{"compound": "C3N2OZr6", "space_group": "C2/m, #12", "method": "r²SCAN", "resistivity times mean free path along worst axis [×10⁻¹⁶ Ω m²]": 19.3}
{"compound": "Pd2PtRu", "space_group": "P4mm, #99", "method": "r²SCAN", "resistivity times mean free path along worst axis [×10⁻¹⁶ Ω m²]": 10.2}
{"compound": "InRhTb", "space_group": "P-62m, #189", "method": "r²SCAN", "resistivity times mean free path along worst axis [×10⁻¹⁶ Ω m²]": 25.5}
{"compound": "ScZrCu10", "space_group": "Pmmm", "method": "r²SCAN", "resistivity times mean free path along worst axis [×10⁻¹⁶ Ω m²]": 13.9}
{"compound": "Ba5Mg4In", "space_group": "P4/mmm", "method": "r²SCAN", "resistivity times mean free path along worst axis [×10⁻¹⁶ Ω m²]": 37.9}
{"compound": "Eu4Ir", "space_group": "I41/amd", "method": "r²SCAN", "resistivity times mean free path along worst axis [×10⁻¹⁶ Ω m²]": 40.6, "spin polarisation of current [%]": -19}
{"compound": "La4Se5Y", "space_group": "I4/m, #87", "method": "r2SCAN+rVV10", "resistivity times mean free path along worst axis [×10⁻¹⁶ Ω m²]": 15.3}
{"compound": "In3ZnZr2", "space_group": "Cmmm, #65", "method": "r²SCAN", "resistivity times mean free path along worst axis [×10⁻¹⁶ Ω m²]": 22.1}
{"compound": "BaPd2Ge", "space_group": "Cmcm", "method": "r²SCAN", "resistivity times mean free path along worst axis [×10⁻¹⁶ Ω m²]": 106}
{"compound": "MgPtSn", "space_group": "Pnma", "method": "r²SCAN", "resistivity times mean free path along worst axis [×10⁻¹⁶ Ω m²]": 27.5}
{"compound": "V5P2N", "space_group": "Pbam", "method": "r²SCAN", "resistivity times mean free path along worst axis [×10⁻¹⁶ Ω m²]": 37.4}
{"compound": "CuNiO4Rh", "space_group": "Imma, #74", "method": "r2SCAN+U", "resistivity times mean free path along worst axis [×10⁻¹⁶ Ω m²]": 49.2, "spin polarisation of current [%]": 100}
{"compound": "Sc4P3Se", "space_group": "Cmmm", "method": "r²SCAN", "resistivity times mean free path along worst axis [×10⁻¹⁶ Ω m²]": 22.9}
{"compound": "NiPdRh", "space_group": "I4mm, #107", "method": "r²SCAN", "resistivity times mean free path along worst axis [×10⁻¹⁶ Ω m²]": 10.8, "spin polarisation of current [%]": 19}
{"compound": "Ge3LaY", "space_group": "Cmcm, #63", "method": "r²SCAN", "resistivity times mean free path along worst axis [×10⁻¹⁶ Ω m²]": 29.3}
{"compound": "NiPt", "space_group": "Cmm2, #35", "method": "r²SCAN", "resistivity times mean free path along worst axis [×10⁻¹⁶ Ω m²]": 11.5, "spin polarisation of current [%]": 28}
{"compound": "Ba2Cu2Zn15", "space_group": "R-3m, #166", "method": "r²SCAN", "resistivity times mean free path along worst axis [×10⁻¹⁶ Ω m²]": 20.1}
{"compound": "GeRh2Zr2", "space_group": "C2/c, #15", "method": "r²SCAN", "resistivity times mean free path along worst axis [×10⁻¹⁶ Ω m²]": 30.4}
{"compound": "FeHf3Ir2", "space_group": "Cmmm, #65", "method": "r²SCAN", "resistivity times mean free path along worst axis [×10⁻¹⁶ Ω m²]": 13.7, "spin polarisation of current [%]": 32}
{"compound": "W2Al", "space_group": "P-3m1", "method": "r²SCAN", "resistivity times mean free path along worst axis [×10⁻¹⁶ Ω m²]": 11.7}
{"compound": "Ca2Pd5Sb2", "space_group": "P4/mmm", "method": "r²SCAN", "resistivity times mean free path along worst axis [×10⁻¹⁶ Ω m²]": 17.2}
{"compound": "BaCa4Mg2", "space_group": "Cmmm", "method": "r²SCAN", "resistivity times mean free path along worst axis [×10⁻¹⁶ Ω m²]": 20.1, "spin polarisation of current [%]": 15}
{"compound": "Co8MgY3", "space_group": "R3m, #160", "method": "r²SCAN", "resistivity times mean free path along worst axis [×10⁻¹⁶ Ω m²]": 25.5, "spin polarisation of current [%]": 44}
{"compound": "Sb2Se", "space_group": "P2/m, #10", "method": "r2SCAN+rVV10", "resistivity times mean free path along worst axis [×10⁻¹⁶ Ω m²]": 15.5}